r2SCAN+U, at the ground state's structure gives La₄Si₂O₈NF [P2₁] an estimated energy separation from the Ce³⁺ 5d state to the conduction band minimum of 0.03 eV.
r2SCAN+U, at the ground state's structure predicts that SrLu₂O₄ [Pnma] has an estimated energy separation from the Ce³⁺ 5d state to the conduction band minimum of 0.39 eV.
r2SCAN+U, at the ground state's structure gives SrAl₂S₄ [C2/c] an estimated energy separation from the Ce³⁺ 5d state to the conduction band minimum of 1.45 eV.
r2SCAN+U, at the ground state's structure predicts that Gd10Lu3Sc3O24 [R3] has an estimated energy separation from the Ce³⁺ 5d state to the conduction band minimum of 0.50 eV.